RbNa2MnS4 (space group I-42m) / r²SCAN+rVV10 / hole mass (in the ab plane) 6.3 m_e / hole mass (along c) 19 m_e
BaMnP2O7 (space group P-1), (010)-oriented surface, top layer 2 O, then Mn / r²SCAN+U / surface energy 0.31 J/m²
MgTiN2 (space group Pmmn) / r2SCAN meta-GGA / volume 12.0 Å³ per atom
C13H12O5 (space group P21) / r²SCAN+rVV10 / mean Bader basin volume (C) 9.3 Å³ / mean Bader basin volume (H) 6.3 Å³ / mean Bader basin volume (O) 15.6 Å³
Cs2Pd(SeO3)2 (space group C2/m) / r2SCAN meta-GGA / electrons per atom (filled shells, O 2p) 4.9 / band centre from the valence band top (filled shells, O 2p) -3.26 eV
Bi2IrSe4Cl (space group C2/m) / HSE06 hybrid DFT / calculated least direct gap 1.22 eV / calculated band gap with spin-orbit coupling 1.07 eV / calculated least direct gap with spin-orbit coupling 1.17 eV
Rb2PbCl6(100) covered by Bi12GeO20(100) / r²SCAN+rVV10 / work of separation 0.34 J/m² / shortest distance across 2.80 Å
ordered Cd0.5Zn0.5Te (space group Cm), (11-3)-oriented surface, top layer CdZnTe2, then CdZnTe2, from the bulk band edges / r²SCAN+rVV10 / surface ionization energy 5.42 eV